Calculated properties

formula, space group, system, method, remark, result
double perovskite Ca₃TeO₆, -, "Li dopant on a Ca site (Li_{Ca}), 2a (0, 0, 0)", r²SCAN with HSE06 band edges, further charges may be stable, "zero-phonon energy for electron capture at a centre of charge 0 4.21 eV; dFC (electron capture, initial charge state 0) 1.42 eV; mean phonon energy ħω for electron capture at q = 0 54 meV; lower bound on the HR factor for electron capture at charge 0 26.4; classical ΔEb for nonradiative electron capture at charge 0 1.36 eV; vertical emission energy for radiative electron capture by the 0 state 2.79 eV"
Y₂RhIrAl₄, #38, -, r2SCAN meta-GGA, -, energy width ΔE of the hyperbolic window 0.00 eV; average interband dielectric loss factor ε″ over the 800–2500 nm band 29
Cd₃ZnO₄, #31, -, r²SCAN + SOC, "The undoped crystal's own electrons and holes change the coefficient by 10 μV/K or more up to 10¹⁸ per cm³ at 300 K, up to 10¹⁹ at 600 K and up to 10²⁰ at 900 K, and the second set's often at heavier doping and lower temperature too. Those values, of which some even have their sign reversed, hang on the gap, and on giving electrons and holes the same relaxation time. r2SCAN usually makes a gap too narrow. HSE06 gives these bands a gap of 1.29 eV", "σ/τ (undoped, 300 K) 0.013 ×10¹⁸ per Ω m s; σ/τ (undoped, 600 K) 0.42 ×10¹⁸ per Ω m s; σ/τ (undoped, 900 K) 1.5 ×10¹⁸ per Ω m s"
BaHfSe3, Amm2, -, SCAN, -, formation energy from the elements -1.8 eV/atom
AuPSe, Pca21, -, r²SCAN+rVV10, -, shear modulus 23.1 GPa; modulus of elasticity 59.6 GPa; Poisson's coefficient ν 0.29; volumetric mass density 7.70 g/cm^3; bulk modulus B 34.4 GPa; universal anisotropy 7.2
AgPS, #62, -, r²SCAN + SOC, "The undoped crystal's own electrons and holes change the coefficient by 10 μV/K or more up to 10¹⁹ per cm³ at 600 K and up to 10²⁰ at 900 K, and the second set's often at heavier doping and lower temperature too. Those values, of which some even have their sign reversed, hang on the gap, and on giving electrons and holes the same relaxation time. r2SCAN usually makes a gap too narrow. HSE06 gives these bands a gap of 0.89 eV", undoped Seebeck coefficient α at room temperature (scattering rate ∝ DOS) 493 μV K⁻¹; undoped Seebeck coefficient α at 600 K (scattering rate ∝ DOS) 215 μV K⁻¹; undoped Seebeck coefficient α at 900 K (scattering rate ∝ DOS) 100 μV K⁻¹
Pd3In7, Im-3m, -, r2SCAN meta-GGA, -, atomic volume 21 Å³ per atom
Sr₂CaLa₂Zr₃O₁₂, #1, -, Boltzmann equation in r²SCAN, -, "wave-like tunneling fraction of the lattice thermal conductivity at room temperature from the Boltzmann transport equation with r2SCAN 37.83 %; lattice thermal conductivity anisotropy ratio κ_max/κ_min at room temperature (BTE, r2SCAN) 1.08; κ_lat along the lowest-conductivity axis (T = 300 K, BTE, r²SCAN) 1.63 W m-1 K-1; mean ratio of phonon line width to phonon frequency at room temperature (DFT-BTE, r2SCAN) 5.06 %; mean phonon thermal conductivity at room temperature calculated with the r2SCAN functional 1.69 W m-1 K-1"